Computed values

rSCAN run on L12 AuAg₃ (Pm-3m) finished: unit-cell volume = 69.07 Å³, number of atoms in the cell = 4
DFT (r2SCAN) run on Sr4PbS5 (I4/m) finished: volume of the unit cell (20 atoms) = 549.5 Å³
MACE-MPA-0 (machine-learned potential) run on MgLa2SnO6 (R-3) finished: unit cell volume (hexagonal axes) = 394.3 Å³, number of formula units Z = 3
hybrid DFT (HSE06) run on NaNbS3 (R-3) finished: unit-cell volume (hexagonal axes, 30 atoms) = 687.1 Å³, volume per atom = 22.90 Å³
DFT (PBEsol) run on Y₅ScSb₆ (C2/m) finished: volume of the unit cell = 671.1 Å³, number of atoms in the cell = 24, volume per atom = 27.96 Å³
DFT (PBE) run on Mo₆SbS₈ (R-3) finished: unit cell volume (hexagonal axes, 45 atoms) = 838.6 Å³
r2SCAN+rVV10 run on TiNi₅ (F-43m) finished: volume of the unit cell = 271.2 Å³, number of atoms in the cell = 24
DFT (r2SCAN) run on Ca₂Ga₂S₅ (Pbca) finished: cell volume (Z = 8) = 1579 Å³
PET-MAD-S 1.6 (machine-learned potential) run on ordered LaCd₀.₅Hg₀.₅Si (C2) finished: conventional cell volume (12 atoms) = 299.0 Å³
DFT-LDA run on Pt₄Pb (I4/m) finished: cell volume (Z = 2) = 162.8 Å³
DFT (PBEsol) run on Fe7Sn (I4/mmm) finished: unit cell volume = 192.5 Å³, number of formula units Z = 2, volume per atom = 12.03 Å³
revPBE run on KBO₂ (R-3c) finished: conventional cell volume (hexagonal axes) = 1161 Å³, number of formula units Z = 18
r2SCAN+rVV10 run on MgMoF₈ (P2/c) finished: cell volume V = 1027 Å³, number of formula units Z = 8, volume per atom = 12.84 Å³
DFT (r2SCAN) run on 1T-IrTe₂ finished: unit cell volume = 75.21 Å³, number of atoms in the cell = 3
DFT (r2SCAN) run on Zr₅In (P-62m) finished: cell volume (Z = 1) = 138.1 Å³
DFT (r2SCAN) run on InAsTe3 (P21/c) finished: cell volume V = 725.8 Å³, number of atoms in the cell = 20
DFT (r2SCAN) run on EuAuIn₂ (Cmcm) finished: unit cell volume = 391.8 Å³, number of atoms in the cell = 16, volume per atom = 24.49 Å³
DFT (r2SCAN) run on TaV₃Ru₆ (P2₁/m) finished: volume of the conventional unit cell (Z = 2) = 278.6 Å³, volume per atom = 13.93 Å³
DFT (PBEsol) run on ordered AlP₀.₂As₀.₂Sb₀.₆ (R3m) finished: volume of the unit cell (hexagonal axes, 30 atoms) = 783.9 Å³
SevenNet-0 (machine-learned potential) run on LiSnBr₃ (P2₁/m) finished: unit-cell volume = 343.9 Å³, number of formula units Z = 2, volume per atom = 34.39 Å³
DFT (r2SCAN) run on LaAg2Si2 (I4/mmm) finished: cell volume = 197.8 Å³, number of atoms in the cell = 10
DFT (PBE) run on O3-LiTiS₂ finished: volume of the conventional unit cell (hexagonal axes, Z = 3) = 191.7 Å³
r2SCAN+rVV10 run on Rb₃AuS (P6₃/mmc) finished: unit-cell volume = 354.8 Å³, number of formula units Z = 2
PET-OMat-S (machine-learned potential) run on AlGaS₂Se (Cm) finished: cell volume (10 atoms) = 236.4 Å³
HSE06+D3 run on Bi₂Te₃ (R3m) finished: cell volume (hexagonal axes) = 525.9 Å³, number of atoms in the cell = 15, volume per atom = 35.06 Å³
optPBE-vdW run on Au4Cu3 (I4/mmm) finished: conventional cell volume (14 atoms) = 219.7 Å³
r2SCAN+rVV10 run on Li11Hg4Sn4SbTe20 (I-4) finished: volume of the conventional unit cell = 2567 Å³, number of atoms in the cell = 80, volume per atom = 32.09 Å³
MACE-MPA-0+D3(BJ) (machine-learned potential) run on β-Si₃N₄ (P6₃/m) finished: unit cell volume (Z = 2) = 145.7 Å³
DFT (PBE) run on L10 AuCu (P4/mmm) finished: unit cell volume = 29.87 Å³, number of atoms in the cell = 2
DFT (r2SCAN) run on K3Sc2AlSb3H3 (R3) finished: conventional cell volume (hexagonal axes) = 1014 Å³, number of formula units Z = 3
rev-vdW-DF2 run on Si3C5 (Cm) finished: volume of the unit cell = 185.3 Å³, number of atoms in the cell = 16, volume per atom = 11.58 Å³
DFT-LDA run on AgHg2InSe4 (I-42m) finished: unit cell volume = 442.5 Å³, number of formula units Z = 2